Simulation summary

RbPb2I5 [I4/mcm] was studied in PET-MAD-S 1.6 (machine-learned potential), where its unit-cell volume (Z = 4) equals 1297 Å³. IrCu2 [C2/m, no. 12] was studied in r²SCAN, where its unit-cell volume (Z = 4) equals 150.6 Å³ and its volume per atom equals 12.55 Å³. Within r²SCAN, SrFe2Se4 [I-4] is found to have a unit-cell volume (14 atoms) of 386.5 Å³. IrRh2Pt12 [I4/m, no. 87] was studied in vdW-DF3-opt2, where its unit-cell volume equals 451.0 Å³ and its number of formula units Z equals 2. Within revTPSS, Mg3Zn5Hf4O16 [P2, no. 3] is found to have a unit-cell volume (28 atoms) of 329.3 Å³ and a volume per atom of 11.76 Å³. GaSbO3 [Pc, no. 7] was studied in r²SCAN, where its unit-cell volume (Z = 2) equals 144.4 Å³ and its volume per atom equals 14.44 Å³. Within MACE-MPA-0 (machine-learned potential), ordered Ga0.625Al0.375N [Cm, no. 8] is found to have a unit-cell volume (32 atoms) of 362.0 Å³. Within r²SCAN, CaPbTi2O6 [Amm2, no. 38] is found to have a unit-cell volume of 254.6 Å³, a number of formula units Z of 2 and a volume per atom of 12.73 Å³. Within PBE, Pb2Pd3As [R-3m, no. 166] is found to have a unit-cell volume (hexagonal axes) of 359.0 Å³, a number of atoms in the cell of 18 and a volume per atom of 19.94 Å³. Within r2SCANh, YSc24In7S48 [R3, no. 146] is found to have a unit-cell volume (hexagonal axes, Z = 3) of 5153 Å³ and a volume per atom of 21.47 Å³. Within PBEsol, NiCu2Al [P4/mmm] is found to have a unit-cell volume (4 atoms) of 46.28 Å³. Within r2SCAN+rVV10, C8H7CoN3OS2 [P-1, no. 2] is found to have a unit-cell volume of 517.9 Å³ and a number of atoms in the cell of 44. CdZnGa4O8 [F-43m, no. 216] was studied in GFN1-xTB (tight binding), where its unit-cell volume equals 665.5 Å³ and its number of formula units Z equals 4. Ti4W5 [I4/mmm, no. 139] was studied in HISS, where its unit-cell volume (Z = 2) equals 288.6 Å³. ZrSe [P-62m, no. 189] was studied in MS0, where its unit-cell volume equals 135.6 Å³, its number of atoms in the cell equals 6 and its volume per atom equals 22.60 Å³. rubidium fluoride (RbF) [Pm-3m, no. 221] was studied in LDA, where its unit-cell volume equals 34.23 Å³, its number of formula units Z equals 1 and its volume per atom equals 17.12 Å³. Within GFN1-xTB (tight binding), B1 germanium carbide is found to have a unit-cell volume (8 atoms) of 84.79 Å³. LaCuHfS4 [Imma, no. 74] was studied in PET-OMAD-S (machine-learned potential), where its unit-cell volume (28 atoms) equals 616.7 Å³. Ge2SnTe3S [Cm, no. 8] was studied in PET-OMAD-S (machine-learned potential), where its unit-cell volume equals 386.0 Å³, its number of atoms in the cell equals 14 and its volume per atom equals 27.57 Å³. Within r²SCAN, Zr2CN [R-3m] is found to have a unit-cell volume (hexagonal axes, Z = 3) of 151.0 Å³ and a volume per atom of 12.58 Å³. TiWCoAl3 [Amm2] was studied in PBEsol, where its unit-cell volume equals 169.5 Å³ and its number of formula units Z equals 2. L12 titanium trialuminide was studied in PBEsol, where its unit-cell volume equals 61.61 Å³ and its number of formula units Z equals 1. TaPt [Pm-3m, no. 221] was studied in SCAN, where its unit-cell volume equals 32.67 Å³ and its number of atoms in the cell equals 2. ordered AlP0.5Sb0.5 [P-4m2, no. 115] was studied in PBEsol, where its unit-cell volume (4 atoms) equals 97.78 Å³.